Computed values

With r²SCAN, we obtain for Y4Sc2Zn3C3 (C2/c) an intraband plasma frequency of 1.88 eV, a Fermi-surface rms average of vF of 1.98 ×10⁵ m/s, a product of resistivity and mean free path of 31.0 ×10⁻¹⁶ Ω m², a smallest principal plasma frequency of 1.63 eV, a max. plasma freq. of 2.01 eV and an electrical resistivity times electron mean free path (ρ·λ) for transport along the best axis of 27.8 ×10⁻¹⁶ Ω m².

Calculations on Zr2RhAu3 (P4mm) with r²SCAN yield an intraband plasma frequency of 3.26 eV, a Fermi-surface rms average of vF of 3.67 ×10⁵ m/s, a product of resistivity and mean free path of 18.7 ×10⁻¹⁶ Ω m², a smallest principal plasma frequency of 2.24 eV, a max. plasma freq. of 3.66 eV and an electrical resistivity times electron mean free path (ρ·λ) for transport along the best axis of 15.0 ×10⁻¹⁶ Ω m².